Computed values

Compound & Space group & System & Theory & Remark & Result & observed \\
\hline
Nb3Y6C8 & P-31m & compare: mixture & RPBE against the same mixture relaxed again & - & RPBE formation energy with respect to the mixture of competing phases 92 meV atom⁻¹ & - \\
Ni(NO3)2 & Pa-3 & - & r2SCAN+U and HSE06 & - & frequency of the strongest IR mode 1378 cm^-1; intensity of the strongest IR band 4959 km/mol; infrared intensity sum 5509 km/mol; frequency of the highest polar LO mode 1483 cm^-1 & - \\
A15 SnMo3 & Pm-3n & - & DFT-r2SCAN & - & magnetic moment 0.00 μB/atom & - \\
Na2UO4 & Pbam & (100) surface, 8.5 Å film & DFT-HSE06 & - & surface ionisation energy 6.72 eV & - \\
K2ZrAs2O8 & P-3 & - & DFT-r2SCAN & - & mean K Bader volume 20.7 Å³; mean Zr Bader volume 10.1 Å³; mean As Bader volume 7.7 Å³; mean O Bader volume 17.4 Å³ & - \\
In4S4TeSe & Imm2 & under +3% shear between [010] and [001] & DFT-PBEsol & - & frequency of the lowest Γ-point optical mode (negative values denote imaginary frequencies) 32.47 cm^-1; one-third of the trace of the high-frequency dielectric tensor 5.638; mean long-wavelength refractive index 2.374 & - \\
BaMg2GaSi & I4mm & - & DFT-r2SCAN & - & barium 5p occupation number per atom 6.0; barycentre of the filled part of the Ba 5p band referenced to the Fermi energy -13.58 eV; gallium 4s occupation number per atom 1.5; barycentre of the filled part of the Ga 4s band referenced to the Fermi energy -6.22 eV; gallium 4p occupation number per atom 3.3; barycentre of the filled part of the Ga 4p band referenced to the Fermi energy -1.79 eV & - \\
Ba2AsSe3Br & Pnma & antisite Se on the Br sublattice & r2SCAN+rVV10 with HSE06 band edges & further charges may be stable & E_ZPL (electron capture, initial charge 0) 2.11 eV; dFC (electron capture, initial charge state 0) 0.42 eV; mean phonon energy Eph for capture of an electron by the 0 charge state 16 meV; Huang–Rhys factor (lower bound) for electron capture in the 0 charge state 26.8; classical ΔEb for nonradiative electron capture at charge 0 1.72 eV; PL peak position for radiative electron capture by the 0 charge state 1.69 eV & - \\
monoclinic ZrO2 & - & Mo interstitial & DD-RSH-CAM & further charges may be stable & (+6/+5) level relative to the valence band maximum 0.98 eV; (+6/+5) level's depth below the conduction band minimum 5.29 eV; (+5/+4) level relative to the valence band maximum 2.10 eV; (+5/+4) level's depth below the conduction band minimum 4.17 eV; (+4/+3) level relative to the valence band maximum 2.51 eV; (+4/+3) level's depth below the conduction band minimum 3.77 eV & - \\
CuLaSrS3 & Pnma & - & DFT-r2SCAN & - & band center ε_3p − E_VBM of occupied S states -2.93 eV & - \\
TaNd6O12 & P-1 & - & DFT-HSE06 & 4f levels left out & calculated VBM–CBM gap 1.70 eV & - \\
Ru2MgCa2 & Immm & - & PET-OMat-S (machine-learned potential) & - & frequency of the lowest Γ-point optical mode (negative values denote imaginary frequencies) 104.2 cm^-1 & - \\
P-43m Cu3TaS4 (110)/Fd-3m Si (110) junction, fit 3 & - & - & r2SCAN+rVV10 with HSE06 band edges & - & barrier height for holes going from Cu3TaS4 to Si -0.988 eV; barrier height for electrons going from Si to Cu3TaS4 0.743 eV & - \\
Lu2CuS2O14Te2 & P-1 & - & r2SCAN+U & - & mean-field estimate of the ordering temperature 4.0 K; TCW -4.2 K; magnon band width 2.1 meV; maximum spin-wave velocity 1.7 km s⁻¹; slowest magnon speed 0.07 km s⁻¹ & - \\
CdMgS2 & C2/m & - & DFT-r2SCAN & - & B/G ratio 1.77; speed of sound (longitudinal) 5.68 km s⁻¹; shear-wave speed cs 3.22 km s⁻¹; average acoustic velocity 3.58 km s⁻¹; Debye temperature 399 K; minimum lattice contribution to the thermal conductivity 0.95 W/m-K & - \\
LaInSnGe & Pmmm & - & DFT-r2SCAN & - & dNN(In–Sn) 3.22 angstrom; dNN(La–Ge) 3.22 angstrom & - \\
ZnY2 & I4/mmm & - & DFT-r2SCAN & - & rigidity modulus 35.3 GPa; Young's modulus 86.7 GPa; transverse contraction ratio 0.23; crystal density 5.11 g/cm3; modulus of hydrostatic compression 52.9 GPa; universal anisotropy index A^U 0.32 & - \\
Sc2Cr2CSi2 & C2/m & (100) surface, 12.7 Å film & PBEsol+DMFT & - & long-time d-shell moment in the paramagnet (maximum over sites) 3.570 μB; largest instantaneous d-shell magnetic moment 3.785 μB & - \\
Zr2AuGa & P4/mmm & - & vdW-DF3-opt2 & doubtful: it includes the strain energy of another functional's geometry & E_form -0.57 eV atom⁻¹ & - \\
La2Pd4AgZn3 & P-4m2 & - & DFT-r2SCAN & - & electric field gradient Vzz at La 2.66 ×10²¹ V/m²; electric field gradient asymmetry η at the lanthanum nucleus 0.12; absolute value of eQV_zz/h at the lanthanum nucleus 13.3 MHz; max. NQR freq. (La) 2.84 MHz; electric field gradient Vzz at Ag 0.55 ×10²¹ V/m²; electric field gradient asymmetry η at the silver nucleus 0.00 & - \\
Al3GaN4 & P3m1 & P = 15 GPa & DFT-r2SCAN & - & frequency of the lowest Γ-point optical mode (negative values denote imaginary frequencies) 134.1 cm^-1; mean phonon thermal conductivity κph at a temperature of 300 K 206.5 W/m-K; phonon thermal conductivity κph in the plane normal to c at room temperature 253.4 W/m-K; c-axis lattice thermal conductivity at room temperature 112.6 W/m-K; mean κ_lat of the monoisotopic crystal at room temperature 217.2 W/m-K & - \\
GaNi3Ca2 & P63/mmc & - & DFT-r2SCAN & - & dNN(Ni–Ga) 2.53 angstrom; dNN(Ca–Ni) 2.96 angstrom & - \\
Ag4CuAl3 & P2/m & - & DFT-PBEsol & - & calculated VBM–CBM gap 0.00 eV & - \\
W2V11 & R-3m & - & DFT-r2SCAN & - & vanadium 3d occupation number per atom 4.0; barycentre of the filled part of the V 3d band referenced to the Fermi energy -1.53 eV; tungsten 5d occupation number per atom 5.0; barycentre of the filled part of the W 5d band referenced to the Fermi energy -2.27 eV & - \\
P21/c XeF4 (10-2)/Pnma LaYO3 (100) junction & - & - & r2SCAN+rVV10 with HSE06 band edges & - & barrier height for holes going from XeF4 to LaYO3 -1.74 eV; barrier height for electrons going from LaYO3 to XeF4 -3.45 eV & - \\
SnHg2Cs2I4 & I4/mmm & - & r2SCAN+rVV10 & - & lightness (L*) 59; redness (a*) 0.00; b* coordinate in CIELAB colour space 4; C*ab 4 & - \\
NaTlS3 & Cm & - & r2SCAN+rVV10 & - & E_form -0.51 eV atom⁻¹ & - \\
Y5Sb3F & P63/mcm & - & DFT-r2SCAN & - & energy above the convex hull 100 meV atom⁻¹; cohesive energy of the solid 4.77 eV atom⁻¹; crystal density 6.31 g/cm3; E_form (SOC) -1.530 eV atom⁻¹ & - \\
cubic ReK2Cl6 & - & +3% [001] uniaxial strain & TASK & not the ground state & magnetic moment 0.33 μB/atom & - \\
defect chalcopyrite CdGa2Se4 & I-4 & - & DFT-r2SCAN & - & r2SCAN high-frequency relative permittivity 6.62 & electronic permittivity = 6.2 (along c) \\
La4O4Se2S & Amm2 & - & DFT-r2SCAN & - & √⟨u_a²⟩ of La at 298 K 0.080 angstrom; r.m.s. amplitude of vibration of lanthanum parallel to the b axis at 298 K 0.071 angstrom; rms displacement of La along c at 298 K 0.081 angstrom; √⟨u_a²⟩ of O at 298 K 0.085 angstrom; r.m.s. amplitude of vibration of oxygen parallel to the b axis at 298 K 0.079 angstrom; rms displacement of O along c at 298 K 0.097 angstrom & - \\
In2Ca2SrGe & Cmcm & - & DFT-r2SCAN & - & absorptive part of the interband relative permittivity at 0.5 eV 11; absorptive part of the interband relative permittivity at 0.75 eV 11; absorptive part of the interband relative permittivity at 1 eV 13; absorptive part of the interband relative permittivity at 1.25 eV 13; absorptive part of the interband relative permittivity at 1.5 eV 16; absorptive part of the interband relative permittivity at 2 eV 19 & - \\